Computed values

1. Mo1 S6 W2 [P-6m2]: r2SCAN and r2SCAN+rVV10 (remark: signs depend on the cell's orientation) r22^el 0.29 pm/V
2. zinc sulfide (ZnS) [P3m1]: r2SCAN meta-GGA (remark: signs depend on the cell's orientation) r33^el -1.55 pm/V, r13^el 0.70 pm/V, r51^el 0.70 pm/V, r22^el 0.00 pm/V
3. orthorhombic lithium hexafluoroaluminate: r2SCAN meta-GGA (remark: signs depend on the cell's orientation) r23^el -0.02 pm/V, r42^el -0.02 pm/V, r33^el 0.00 pm/V, r13^el 0.00 pm/V, r51^el 0.00 pm/V
4. Bi4 Mg1 O8 [P1]: r2SCAN meta-GGA (remark: signs depend on the cell's orientation) r33^el 2.09 pm/V, r11^el -2.40 pm/V, r23^el 1.49 pm/V, r42^el 1.28 pm/V, r22^el -3.37 pm/V, r61^el -1.23 pm/V
5. AgIn3Se5 [P1]: r2SCAN and r2SCAN+rVV10 (remark: signs depend on the cell's orientation) r62^el -3.24 pm/V, r21^el -3.15 pm/V, r53^el 2.37 pm/V, r41^el 2.85 pm/V, r63^el 2.81 pm/V, r31^el 2.46 pm/V
6. Al1 Ga3 Sb4 [P-43m]: r2SCAN and r2SCAN+rVV10 (remark: signs depend on the cell's orientation) r41^el -4.96 pm/V
7. Cd1 Mg1 Se2 [I-42d]: r2SCAN and r2SCAN+rVV10 (remark: signs depend on the cell's orientation) r63^el -1.92 pm/V, r41^el -1.92 pm/V
8. F7 P1 Sn1 [P1]: r2SCAN and r2SCAN+rVV10 (remark: signs depend on the cell's orientation) r11^el -0.21 pm/V, r31^el 0.08 pm/V, r13^el 0.06 pm/V, r53^el 0.08 pm/V, r51^el 0.06 pm/V, r33^el -0.13 pm/V
9. Nb1 O6 Sc1 Sn1 [P42nm]: r2SCAN meta-GGA (remark: signs depend on the cell's orientation) r33^el 0.46 pm/V, r13^el 0.37 pm/V, r51^el 0.33 pm/V
10. wurtz-stannite Li2CdSiS4: r2SCAN meta-GGA (remark: signs depend on the cell's orientation) r33^el -1.46 pm/V, r51^el 0.75 pm/V, r23^el 0.70 pm/V, r13^el 0.73 pm/V, r42^el 0.64 pm/V
11. Ca4 F14 Zn3 [P-62m]: r2SCAN meta-GGA (remark: signs depend on the cell's orientation) r11^el -0.13 pm/V
12. Zn3BeS4 [I-42m]: r2SCAN meta-GGA (remark: signs depend on the cell's orientation) r41^el 1.05 pm/V, r63^el 1.05 pm/V